First-principles data

crystal & space group & method & result \\
\hline
RbMnAuCl₆ & C2 & r2SCAN+U+rVV10 shifted to the HSE06 gap & computed absorption edge offset above Eg 0.05 eV; direct optical absorption onset E_onset at 10 μm⁻¹ 2.85 eV; linear absorption coefficient (direct transitions, 589 nm) 3.1 per μm; ideal solar cell efficiency for a 0.5 μm thick absorber with direct absorption only 19.1 % \\
BaZrS₃ & C2/m & r2SCAN+rVV10 shifted to the HSE06 gap & computed absorption edge offset above Eg 0.04 eV; direct optical absorption onset E_onset at 10 μm⁻¹ 1.83 eV; ideal solar cell efficiency for a 0.5 μm thick absorber with direct absorption only 28.3 % \\